According to r2SCAN+rVV10, Li1 Mn1 P1 (space group P4/nmm, tetragonal) has a total spin moment of 0.00 μB/formula unit. At the HSEsol level, F4 K2 Mn1 (space group I4/mmm, tetragonal) shows a net magnetic moment of 0.00 μB per formula unit. According to r2SCAN+U, Ce4 Fe1 O10 (space group P2/c, monoclinic) has a net moment of 0.00 μB/formula unit. At the DFT (r2SCAN) level, Cs2 Hf1 Hg1 O4 (space group P4/mmm, tetragonal) shows a net magnetic moment of 0.00 μB per formula unit. At the DFT (r2SCAN) level, Co2 Cu1 Ni1 (space group P$\bar{6}$m2, hexagonal) (remark: another spin order may be lower) shows a magnetic moment of 4.37 μB per formula unit. According to DFT (r2SCAN), Cr1 Mo2 S4 (space group C2/c, monoclinic) has a total magnetic moment per formula unit of 4.00 μB. At the PW91 level, Fe2 O6 Pb1 Ti1 (space group R3, rhombohedral) shows a total magnetic moment per formula unit of 0.00 μ_B. According to SCAN, Co1 Fe1 Si1 Zn1 (space group F$\bar{4}$3m, cubic) (remark: another spin order may be lower) has a net moment per formula unit of 4.06 μB. At the DFT-PBEsol level, Cr2Te3 (space group R-3) shows a net moment per formula unit of 6.04 μB. At the DFT (r2SCAN) level, Na2V2B2O7 (space group P-31c) shows a magnetic moment of 0.00 μB/formula unit. According to r2SCAN+rVV10, RbAuUSe2S (space group C2/m) has a total magnetic moment per formula unit of 0.00 μB. At the DFT (r2SCAN) level, Cs2 Te5 (space group Cmcm, orthorhombic) shows a total spin moment of 0.00 μB/formula unit. According to rSCAN, Mn1 Ni6 Pt1 (space group P4/mmm, tetragonal) (remark: another spin order may be lower) has a magnetic moment of 8.52 μB per formula unit. According to DFT-PBEsol, Cu1 Ni7 (space group Fm$\bar{3}$m, cubic) has a net moment of 3.88 μB/formula unit. At the r2SCAN+rVV10 level, Ca2 La1 Zn1 (space group I4/mmm, tetragonal) shows a net magnetic moment of 0.00 μB per formula unit. According to optB88-vdW, Au2 Mn2 N1 Ni4 (space group I4/mmm, tetragonal) (remark: not the ground state) has a total spin moment of 8.22 μB per formula unit. According to DFT (r2SCAN), La2 Nb1 O4 (space group P4/n, tetragonal) has a net moment per formula unit of 0.00 μB. According to DFT (r2SCAN), Ni2 Sn1 Tb2 (space group P4/mbm, tetragonal) (remark: 4f moments left out) has a total magnetic moment of 0.00 μB/formula unit. According to r2SCAN+U, K2 La1 O9 Os1 Ti2 (space group P$\bar{3}$m1, trigonal) has a net moment of 0.00 μB/formula unit. According to hybrid DFT (HSE06), Fe7 Ga1 (space group I4/mmm, tetragonal) has a net magnetic moment of 20.13 μB per formula unit. According to r2SCAN+rVV10, Pb1 S1 (space group Pnma, orthorhombic) has a net magnetic moment of 0.00 μB per formula unit. At the r2SCAN+rVV10 level, Cu3 O4 Sr1 (space group Cmmm, orthorhombic) (remark: other calculations of this phase find no net moment) shows a magnetic moment of 1.00 μB per formula unit. According to DFT-PBEsol, Cd3 Co2 Ni1 (space group P4/mmm, tetragonal) (remark: another spin order may be lower) has a magnetic moment of 1.84 μB/formula unit. According to r2SCAN+rVV10, F6 Sn1 Sr2 (space group Cmcm, orthorhombic) has a total spin moment per formula unit of 0.00 μB.